Calculated properties

| crystal | symmetry | method | result |
|---|---|---|---|
| Pd2Te3 | R-3 | r2SCAN | hull distance 21 meV/atom; cohesive energy per atom 3.33 eV/atom; N(EF) 0.53 per eV per atom; bare Sommerfeld coefficient 6.25 mJ/(mol K²); D_calc 8.06 g/cc; formation enthalpy with spin-orbit coupling -0.326 eV/atom |
| NbWCr₄ | F4̄3m | r2SCAN | hull distance 238 meV/atom; cohesive energy per atom 4.51 eV/atom; N(EF) 1.19 per eV per atom; bare Sommerfeld coefficient 16.74 mJ/(mol K²); D_calc 10.06 g/cc; formation enthalpy with spin-orbit coupling 0.220 eV/atom |
| V₂FeRu | P4/mmm | r2SCAN | hull distance 96 meV/atom; cohesive energy per atom 5.27 eV/atom; N(EF) 1.01 per eV per atom; bare Sommerfeld coefficient 9.48 mJ/(mol K²); D_calc 8.39 g/cc |
| Nb12Sn3Te | Pmmm | r2SCAN | hull distance 1 meV/atom; cohesive energy per atom 5.83 eV/atom; N(EF) 1.05 per eV per atom; bare Sommerfeld coefficient 39.7 mJ/(mol K²); D_calc 8.94 g/cc; formation enthalpy with spin-orbit coupling -0.249 eV/atom |
| ScTiSnC | P63mc | r2SCAN | hull distance 44 meV/atom; cohesive energy per atom 5.69 eV/atom; N(EF) 0.29 per eV per atom; bare Sommerfeld coefficient 2.72 mJ/(mol K²); D_calc 5.67 g/cc; formation enthalpy with spin-orbit coupling -0.794 eV/atom |
| PuOs₃B₂ | P6/mmm | r2SCAN | hull distance 34 meV/atom; cohesive energy per atom 6.99 eV/atom; N(EF) 0.62 per eV per atom; bare Sommerfeld coefficient 8.76 mJ/(mol K²); D_calc 17.43 g/cc; formation enthalpy with spin-orbit coupling -0.338 eV/atom |
| Cs3NaHg2F9 | P-3m1 | r2SCAN | hull distance 0.0 meV/atom; cohesive energy per atom 3.12 eV/atom; N(EF) 0.18 per eV per atom; bare Sommerfeld coefficient 6.3 mJ/(mol K²); D_calc 6.01 g/cc; formation enthalpy with spin-orbit coupling -2.320 eV/atom |
| U2Co3Si | P63/mmc | r2SCAN | hull distance 0.0 meV/atom; cohesive energy per atom 5.35 eV/atom; N(EF) 0.83 per eV per atom; bare Sommerfeld coefficient 11.76 mJ/(mol K²); D_calc 13.39 g/cc; formation enthalpy with spin-orbit coupling -0.424 eV/atom |